Simulation summary

Task: estimate the r2SCAN+rVV10 result for a Fm-3m Pt(100)/P4/mmm MnGa(001) stack, lattice match 2.
Answer: work of separation (WoS) 5.10 J/m² and minimum distance across the interface d_min 2.44 Å

Task: estimate the r2SCAN result for Ba2Pd4AlSn (space group No. 164).
Answer: density of electronic states at ε_F 0.54 per eV per atom

Q: What does EAM (force field) give for Mg2PtCu3 (space group R-3m) (remark: doubtful: it relaxed to a cell whose proportions differ from the given one's by over 8%)?
A: The average volume per atom is 15.5 Å³ per atom.

Q: What does r2SCAN give for Ca2CuRh3O8 (space group No. 8)?
A: The enthalpy of formation is -1.56 eV per atom.

Task: estimate the r2SCAN+SOC result for the (100) surface of HfRhPtIn (space group I-4m2) (8.4 Å film) (remark: doubtful: it includes the strain energy of another functional's geometry).
Answer: surface formation energy 1.75 J/m²

Task: estimate the r2SCAN+rVV10 result for a Pm-3m TiRe(110)/Pn-3m Cu2O(110) stack (remark: this method failed a lab check: work of separation).
Answer: work of separation (WoS) 3.45 J/m²

Q: What does HSE06 give for Ti2ZnIn (space group No. 123)?
A: The Debye temperature from elastic wave velocities is 377.0 K.

Q: What does r2SCAN+rVV10 give for a film of Ni(111) on tugarinovite-type WO2(100) (remark: this method failed its lab check)?
A: The interfacial cleavage energy is 2.07 J/m², the adhesion energy W_ad (capped at twice the metal's surface energy) is 2.07 J/m² and the θ_c is 99 deg.

Q: What does r2SCAN give for MnZn5 (space group No. 65)?
A: The elastic stiffness C11 is 143 GPa, the elastic stiffness C12 is 71.0 GPa, the elastic stiffness C13 is 67.9 GPa, the elastic stiffness C22 is 136 GPa, the elastic stiffness C23 is 65.9 GPa and the elastic stiffness C33 is 144 GPa.

Task: estimate the r2SCAN result for MgRhPdCu (space group No. 216).
Answer: PDOS(E_F) of rhodium 4d orbitals per eV per atom of Rh 1.70, PDOS(E_F) of palladium 4d orbitals per eV per atom of Pd 0.52 and PDOS(E_F) of copper 3d orbitals per eV per atom of Cu 0.43

Task: estimate the r2SCAN+U result for KFe3(HPO4)2(H2PO4)F2 (space group C2/c).
Answer: energy above the convex hull 0.0 meV atom⁻¹ and density 3.16 g/cm3

Q: What does r2SCAN give for kyanite-type Al2GeO5 (space group No. 2) (300 K)?
A: The κ_lat is 22 W/(m K), the phonon thermal conductivity of the isotopically pure crystal is 22 W/(m K), the lattice thermal conductivity at a grain size of 100 nm is 10 W/(m K), the thermal diffusivity of the lattice is 7.7 mm²/s, the heat capacity at constant volume (C_v) is 2.80 MJ/(m³ K) and the heat-capacity-weighted relative anharmonic linewidth (% of phonon frequency) is 0.81.

Q: What does G0W0@PBEsol give for PdAsSe (space group No. 198) (start: PBEsol)?
A: The electron lifetime at 2 eV (G0W0 on PBEsol) is 5.7 fs, the electron IMFP at 2 eV from PBEsol-based G0W0 is 2.1 nm, the hole lifetime at 2 eV (G0W0 on PBEsol) is 8.7 fs and the hot-hole inelastic scattering length at 2 eV by G0W0 starting from PBEsol is 2.4 nm.

Q: What does r2SCAN give for the 121Sb Mössbauer spectrum of CsZn4Sb3O12 (space group No. 146)?
A: The Sb Mössbauer isomer shift with respect to InSb is 7.71 mm/s, the Sb Mössbauer quadrupole coupling constant e²qQ is 2.15 mm/s, the EFG tensor eigenvalue V_zz for Sb is -4.90 ×10²¹ V/m² and the η_Q(Sb) is 0.83.

Q: What does HSE06 with spin-orbit coupling where it matters, at 300 K give for MgSiAs2 (space group No. 33) (carriers: holes)?
A: The HSE06 hole DOS mass is 0.53 m₀.

Q: What does r2SCAN give for Gd3GaO (space group No. 62)?
A: The B_0 is 81 GPa.

Q: What does r2SCAN give for AgNi2S4 (space group No. 227)?
A: The 4d orbital population per Ag atom (occupied states) is 9.6, the centroid of the occupied Ag 4d PDOS (E_F = 0) is -4.48 eV, the 3d orbital population per Ni atom (occupied states) is 8.5, the centroid of the occupied Ni 3d PDOS (E_F = 0) is -3.05 eV, the 3p orbital population per S atom (occupied states) is 4.6 and the centroid of the occupied S 3p PDOS (E_F = 0) is -4.09 eV.

Q: What does r2SCAN give for corundum-type Mg4Ta2O9?
A: The average linear thermal expansion coefficient at room temperature is 8.3 10⁻⁶/K, the mean α_L (300–1000 K) is 10.0 10⁻⁶/K, the fully quasi-harmonic thermal expansion coefficient at room temperature is 8.5 10⁻⁶/K, the average Gruneisen parameter at room temperature is 1.38, the thermal pressure coefficient γ_V at room temperature is 3.9 MPa/K and the zero-point volume expansion is 0.87 % of volume.

Task: estimate the r2SCAN+rVV10 result for C5H3NO5 (space group No. 15).
Answer: m_h* along b 1.1 m₀ and effective hole mass along a direction tilted 7° from the normal to the b–c plane 3.9 m₀

Q: What does r2SCAN give for Mg3Pd7Si4 (space group No. 12)?
A: The unscreened free-carrier plasma energy ħω_p is 4.13 eV, the minimum unscreened plasma energy over polarizations is 4.00 eV, the ħω of the lowest plasmon is 17.05 eV, the localised surface plasmon Q factor (−ε_1/ε_2) for 633 nm light is 0.34, the solar absorptance of an opaque sample is 38 % and the visible transmittance T_vis at a film thickness of 10 nm is 28 %.

Q: What does r2SCAN+rVV10 with HSE06 band edges give for a Cmcm ScSi(001)/Fm-3m CaO(100) Schottky contact, lattice match 2 (remark: this method failed a lab check: a barrier's change between two metals on one substrate)?
A: The n-SBH is 1.63 eV and the p-SBH is 3.68 eV.

Task: estimate the r2SCAN+DMFT at 600 K with a fixed double counting result for BaPd5Bi3 (space group No. 63).
Answer: DMFT magnetic-ion character of the band-edge states (lesser of the two edge values, 0 if there is no gap or a broad band defines it) 0.00 %

Q: What does r2SCAN give for MgPtSbO6 (space group No. 163)?
A: The intraband plasma frequency is 1.35 eV, the v_F,rms is 1.64 ×10⁵ m/s, the ρ_0λ product is 47.5 ×10⁻¹⁶ Ω m², the smallest intraband plasma frequency is 1.31 eV, the ħω_p (max) is 1.42 eV and the best-axis ρλ is 43.5 ×10⁻¹⁶ Ω m².

Q: What does r2SCAN give for MgPt2Al5 (space group No. 71)?
A: The reflectivity at 450 nm is 57 %, the reflectivity at 550 nm is 61 %, the reflectivity at 633 nm is 63 % and the reflectivity at 650 nm is 64 %.